Calculated properties

r²SCAN+rVV10 run on tetragonal Li₂CdSnTe₄ [I-4] finished: cell volume (16 atoms) = 522.4 Å³, volume per atom = 32.65 Å³
GFN1-xTB (tight binding) run on In3Al3P5As [Pmm2] finished: cell volume (Z = 1) = 284.6 Å³
r²SCAN+rVV10 run on trigonal Hf₃ZrS₅Te₃ [P3m1] finished: cell volume = 305.1 Å³, number of formula units Z = 1
r²SCAN+U+rVV10 run on monoclinic CuWO₃F₂ [P2₁/m] finished: cell volume (14 atoms) = 174.7 Å³, volume per atom = 12.48 Å³
r2SCAN run on orthorhombic K₂HgSnS₂Te₂ [Fmm2] finished: cell volume (Z = 4) = 1203 Å³, volume per atom = 37.58 Å³
r²SCAN+rVV10 run on rhombohedral platinum disulfide [R-3m] finished: cell volume (hexagonal axes, Z = 6) = 346.9 Å³, volume per atom = 19.27 Å³
r2SCAN run on orthorhombic MnFeCo₂Si₆ [Immm] finished: cell volume = 234.4 Å³, number of formula units Z = 2
rev-vdW-DF2 run on monoclinic W₂SnMoSe₄Te₄ [Cm] finished: cell volume = 592.9 Å³, number of formula units Z = 2
r²SCAN+U run on La23GdCu7AuO48 [P1] finished: cell volume (80 atoms) = 1191 Å³
r²SCAN+D3(BJ) run on tetragonal ordered ZnS₀.₅Se₀.₅ [P-4m2] finished: cell volume (8 atoms) = 165.1 Å³
r2SCAN run on Pd [Fm-3m] finished: cell volume = 59.88 Å³, number of atoms in the cell = 4
PBEsol run on trigonal SrCu₂GeSb₂ [P-3m1] finished: cell volume (6 atoms) = 131.0 Å³, volume per atom = 21.83 Å³
r2SCAN run on Co5GaB2 [Immm] finished: cell volume (Z = 2) = 157.8 Å³
optB88-vdW run on hexagonal tantalum diarsenide [P6₄22] finished: cell volume (Z = 3) = 156.7 Å³
r²SCAN+rVV10 run on orthorhombic Sr₂MnGeSe₅ [Cmc2₁] finished: cell volume = 927.0 Å³, number of atoms in the cell = 36
HSE06+D3 run on trigonal Li₂TiBr₆ [P-31m] finished: cell volume = 235.3 Å³, number of atoms in the cell = 9, volume per atom = 26.14 Å³
PBEsol run on rhombohedral Cd₅Mg₂Te₇ [R3m] finished: cell volume (hexagonal axes) = 1431 Å³, number of atoms in the cell = 42
PBE+U run on PbNi3Mn4O12 [R-3] finished: cell volume (hexagonal axes) = 620.4 Å³, number of formula units Z = 3, volume per atom = 10.34 Å³
PET-OMAD-S (machine-learned potential) run on cubic ordered Ga₀.₇₅Al₀.₂₅N [P-43m] finished: cell volume (8 atoms) = 89.24 Å³
PBE run on orthorhombic Al₂In₂BiAs₂Sb [Pmm2] finished: cell volume = 243.0 Å³, number of atoms in the cell = 8
PET-OMat-S (machine-learned potential) run on hexagonal Cu₃Al [P6₃/mmc] finished: cell volume = 98.96 Å³, number of atoms in the cell = 8, volume per atom = 12.37 Å³
r2SCAN run on triclinic ZnIn₃PTe₂Se₂ [P1] finished: cell volume = 268.2 Å³, number of atoms in the cell = 9, volume per atom = 29.80 Å³
PBE run on D022 tantalum trialuminide finished: cell volume = 127.8 Å³, number of formula units Z = 2
PET-OMat-S (machine-learned potential) run on tetragonal LuRh₂InBi [I4mm] finished: cell volume (Z = 2) = 240.6 Å³
PET-OMat-S (machine-learned potential) run on orthorhombic NiPt₃Co₄ [C222] finished: cell volume (16 atoms) = 205.3 Å³
OFR2 run on monoclinic HfZrN [P2/m] finished: cell volume (Z = 2) = 93.96 Å³
r2SCAN run on rhombohedral Y₃N₂ [R-3m] finished: cell volume (hexagonal axes, 15 atoms) = 277.8 Å³
MACE-MPA-0 (machine-learned potential) run on rhombohedral HgMg₄S₂Te₃ [R3m] finished: cell volume (hexagonal axes) = 913.6 Å³, number of formula units Z = 3, volume per atom = 30.45 Å³
r2SCAN run on orthorhombic NaBeH₃ [Pna2₁] finished: cell volume (20 atoms) = 202.6 Å³
r2SCAN run on monoclinic LaGdSiO₅ [P2₁/c] finished: cell volume = 441.0 Å³, number of atoms in the cell = 32
r²SCAN+U+rVV10 run on Tl2MnBr4Cl2 [I4/mmm] finished: cell volume = 496.3 Å³, number of formula units Z = 2
r2SCAN run on orthorhombic NdPd₂Ag₃ [Imm2] finished: cell volume = 226.9 Å³, number of atoms in the cell = 12, volume per atom = 18.91 Å³